{"compound": "Co3FeGe", "space_group": "#63", "method": "vdW-DF2", "remark": "doubtful: it includes the strain energy of another functional's geometry", "formation energy [eV/atom]": 0.1}
{"compound": "ScBrO7Se", "space_group": "#143", "method": "DFT-r2SCAN", "volume [Å³/atom]": 16}
{"compound": "Nb4Ti2C3S3", "space_group": "#15", "method": "DFT-r2SCAN", "resistivity times mean free path along worst axis [×10⁻¹⁶ Ω m²]": 33.1}
{"compound": "Zn2Au2Ba3As4", "space_group": "#164", "system": "-1.5% uniaxial strain along [1-100]", "method": "DFT-HSE06", "computed smallest direct gap [eV]": 0.152, "energy relative to the unstrained cell [meV/atom]": 2.364, "uniaxial stress, positive in tension [GPa]": -1.756}
{"compound": "YIrAs", "space_group": "P-62m", "method": "DFT-r2SCAN", "absorption of a small sphere in water (400 to 700 nm) [μm²/μm³]": 12, "absorption of a small sphere in water (700 to 1350 nm) [μm²/μm³]": 5.0}
{"compound": "ordered HgSn0.5Si0.5P2", "space_group": "#82", "method": "DFT-r2SCAN", "shear modulus [GPa]": 37, "Young's modulus [GPa]": 96}
{"compound": "V3MoC", "space_group": "C2/m", "method": "DFT-PBEsol", "formation energy [eV/atom]": -0.3}
{"compound": "IrLa3C4", "space_group": "#12", "method": "DFT-r2SCAN", "colour CIELAB (L*)": 68, "colour CIELAB (a*)": 9, "colour CIELAB (b*)": 4, "colour CIELAB (C*)": 10}
{"compound": "ordered Cs0.5Na0.5MgAs", "space_group": "#99", "method": "DFT-HSE06", "computed smallest direct gap [eV]": 1.471, "hole mass (harmonic mean over directions) [m_e]": 0.586, "shear modulus (Hill average) [GPa]": 11.70, "Young's modulus (Hill average) [GPa]": 29.58, "elastic constant C11 [GPa]": 64.45, "elastic constant C12 [GPa]": 2.85}
{"compound": "F-43m TbNiSb(110) on Pmn21 AgCd2GaS4(100)", "method": "r2SCAN+rVV10 with HSE06 band edges", "remark": "4f levels left out", "valence offset (film less substrate) [eV]": 1.58, "conduction offset (film less substrate) [eV]": -0.20}
{"compound": "LaMgCuGa", "space_group": "F-43m", "method": "DFT-r2SCAN", "plasma frequency [eV]": 4.95, "rms Fermi velocity [×10⁵ m/s]": 7.02, "resistivity times mean free path [×10⁻¹⁶ Ω m²]": 14.3}
{"compound": "Hf3Y4O12", "space_group": "#2", "system": "N at the O position, site 2i at 0.48 0.12 0.41, in the growth that favours it most", "method": "r2SCAN with HSE06 band edges", "formation energy with Fermi level at valence band top (charge +3) [eV]": -2.66, "formation energy with Fermi level at valence band top (charge +2) [eV]": -1.70, "formation energy with Fermi level at valence band top (charge -1) [eV]": 4.20}